According to DFT-r2SCAN, Zn4Pd2Ba3 [C2/m] has a field gradient Vzz (Pd) of -7.03 ×10²¹ V/m², a field gradient's asymmetry (Pd) of 0.96, a quadrupole coupling size (Pd) of 112 MHz and a highest NQR line (Pd) of 29.9 MHz.
At the r²SCAN+U level, AcMnTeO6 [Cc] shows a field gradient Vzz (Mn) of -5.38 ×10²¹ V/m², a field gradient's asymmetry (Mn) of 0.60, a quadrupole coupling size (Mn) of 42.9 MHz, a highest NQR line (Mn) of 12.1 MHz, a field gradient Vzz (Ac) of -24.9 ×10²¹ V/m² and a field gradient's asymmetry (Ac) of 0.06.